Simulation summary

Hf₂AsTe₂ in #166 | Meep, on r2SCAN+rVV10 | dense L/S contrast of the mask: 96.3 % | best focus (BF) difference between two pitches on the photomask: 5.9 nm
Mo₆Co₇ in #166, (0001) surface, 3 Co termination above Mo and, on the other side, Mo termination above Co | r2SCAN meta-GGA | avg. surface energy γs: 2.88 J/m^2 | average isotropic surface stress (positive = tensile): 2.2 N/m
RbLi₂SnF₈ in #2 | r2SCAN meta-GGA | mean atomic volume: 15 Å³ per atom
Mn₃TeS₈ in #166 | r2SCAN+rVV10 | heat of formation: -0.5 eV atom⁻¹
La₄Cu₃Bi₈ in #115, vacancy-mediated La self-diffusion, path: the easiest that leads in all three directions | r2SCAN+rVV10 on a learned potential's paths | 3D migration barrier: 4.45 eV
Mn₂FeS₄ in #74 | r2SCAN meta-GGA | zz component of the Fe electric-field-gradient tensor in its principal axis system: -2.65 ×10²¹ V/m² | Fe quadrupolar asymmetry parameter ηQ: 0.33
LaYRu in #189 | r2SCAN meta-GGA | average interband ε₂ between 800 and 2500 nm: 42
a-Al₂O₃/InSb(001) gate stack | r2SCAN with hybrid band edges (remark: a learned potential made the glass; this method failed its lab check) | VBO (barrier for holes): 3.55 eV | barrier from the valence band of InSb to the conduction band of Al₂O₃: 3.57 eV
MnCrTi₃(PO₄)₆ in #1 | r2SCAN+U shifted to the HSE06 gap | refractive index at 589 nm at 21° to the c axis: 1.92 | index of refraction at 42° to the b-axis for a wavelength of 589 nm: 2.04 | index of refraction at 34° to the a-axis for a wavelength of 589 nm: 2.11
Ti₂N₂O in #12, at the lattice parameters of Hf₂N₂O | DFT (PBEsol) (remark: without LO-TO splitting) | highest optical phonon frequency at Γ: 694 cm-1
La₂CoRuO₆ in #14 | r2SCAN+U shifted to the HSE06 gap | zero-frequency electronic refractive index: 2.34 | clamped-ion dielectric permittivity ε(∞): 5.50 | n at 589 nm: 2.45 | birefringence in the long-wavelength limit: 0.044 | birefringence Δn at 589 nm: 0.125 | photon energy at which the direct absorption coefficient reaches 1 μm⁻¹: 1.91 eV
VSi₃C₄ in #215, double counting: fixed, bands: r2scan, kelvin: 600 | r2SCAN+DMFT at 600 K with a fixed double counting | DMFT magnetic-ion character of the band-edge states (lesser of the two edge values, 0 if there is no gap or a broad band defines it): 0.00 %